Task: estimate the PBE+U result for monoclinic Al3MnCr2O9 [#4] (remark: another spin order may be lower).
Answer: total spin moment per formula unit 4.00 μB

Task: estimate the TPSS result for tetragonal VHfCo2 [#123] (remark: another spin order may be lower).
Answer: total spin moment per formula unit 3.17 μB

Task: estimate the DFT-r2SCAN result for tetragonal NbGeAs [#129].
Answer: magnetic moment 0.00 μB per formula unit

Q: What does DFT-r2SCAN give for monoclinic SiS4O14 [#14]?
A: The total spin moment is 0.00 μB per formula unit.

Q: What does DFT-r2SCAN give for Cu2Sb-type MnAlGe [P4/nmm]?
A: The magnetic moment per formula unit is 2.39 μB.

Task: estimate the r2SCAN+rVV10 result for Na2Pd5AlI2Cl2 [I4/mmm].
Answer: net moment 0.00 μB/formula unit

Q: What does r2SCAN+D3(BJ) give for monoclinic VNbS4 [#12] (remark: another spin order may be lower)?
A: The magnetic moment is 1.86 μB/formula unit.

Q: What does r2SCAN+rVV10 give for monoclinic ReKCsS4 [#11]?
A: The total spin moment is 1.00 μB/formula unit.

Q: What does PBEsol+SOC give for Ni2GeO4 [Fd-3m] (remark: other calculations of this phase find no net moment)?
A: The total spin moment is 3.99 μB/formula unit.

Task: estimate the r2SCAN+U result for monoclinic NiCaGe2O6 [#15].
Answer: total magnetic moment per formula unit 0.00 μ_B

Q: What does DFT-PBE give for Co7FeNi8 [Fmmm] (remark: another spin order may be lower)?
A: The magnetic moment is 20.05 μB/formula unit.

Task: estimate the MGGAC result for tetragonal PdCo2FeN [#123].
Answer: total magnetic moment 6.79 μB/formula unit